crystal	symmetry	case	theory	direction-averaged κL (20 nm grains, 300 K, r²SCAN phonon BTE, one element's mass changed) [W/(m K)]
chalcopyrite CdSiAs2	I-42d	temperature: 300, grain: 20, mass of: Cd, mass: 24.3	Boltzmann equation in r²SCAN+rVV10, with Cd's mass set to 24.3	3.17